Calculated properties

| Formula | Symmetry | Functional | Remark | Result |
|---|---|---|---|---|
| Sc<sub>6</sub>AuS<sub>4</sub> | #63 | DFT-r2SCAN | - | unit cell volume 832.5 Å³; number of formula units Z 4 |
| Ca<sub>2</sub>N (calcium subnitride) | #166 | r2SCAN+D3(BJ) | - | conventional cell volume (hexagonal axes) 212.0 Å³; number of formula units Z 3; volume per atom 23.56 Å³ |
| TiVCu | P4/nmm | DFT-r2SCAN | - | unit-cell volume (6 atoms) 84.06 Å³ |
| RuHfZnO<sub>6</sub> | #14 | DFT-r2SCAN | - | cell volume V 775.4 Å³; number of formula units Z 8; volume per atom 10.77 Å³ |
| Ru<sub>2</sub>SrO<sub>6</sub> | #162 | DFT-r2SCAN | - | conventional cell volume (9 atoms) 122.9 Å³; volume per atom 13.66 Å³ |
| ordered ZnS<sub>0.25</sub>Se<sub>0.75</sub> | #160 | DFT-r2SCAN | - | unit-cell volume (hexagonal axes) 526.1 Å³; number of atoms in the cell 24; volume per atom 21.92 Å³ |
| InZnTi<sub>4</sub>C<sub>2</sub> | #187 | rVV10+U | - | unit cell volume (8 atoms) 120.8 Å³ |
| Sr<sub>12</sub>O<sub>26</sub> | #2 | DFT-r2SCAN | - | unit cell volume 557.8 Å³; number of atoms in the cell 38 |
| CoF<sub>3</sub> (cobalt(III) fluoride) | #221 | DFT-r2SCAN | doubtful | conventional cell volume 54.63 Å³; number of formula units Z 1 |
| In<sub>5</sub>Ag<sub>3</sub> | #38 | DFT-PBEsol | - | volume of the unit cell (16 atoms) 338.8 Å³ |
| ordered PbZr<sub>0.5</sub>Ti<sub>0.5</sub>O<sub>3</sub> | #225 | MACE-MPA-0 (machine-learned potential) | - | unit cell volume (40 atoms) 546.0 Å³ |
| AlK<sub>2</sub>H<sub>5</sub> | #123 | DFT-r2SCAN | - | unit-cell volume (Z = 1) 122.8 Å³ |
| SnInCu<sub>2</sub> | #26 | PET-OMat-S (machine-learned potential) | - | unit cell volume (Z = 2) 146.9 Å³; volume per atom 18.36 Å³ |
| Ru<sub>3</sub>CoCa<sub>2</sub>B<sub>4</sub> | #115 | DFT-r2SCAN | - | volume of the unit cell 148.4 Å³; number of atoms in the cell 10 |
| Pd4SiGe3 | Pm | DFT-PBE | - | volume of the conventional unit cell (8 atoms) 131.4 Å³ |
| ordered In<sub>0.5</sub>Ga<sub>0.5</sub>Te | #160 | HSE06+D3(BJ) | - | unit cell volume (hexagonal axes) 746.3 Å³; number of atoms in the cell 24 |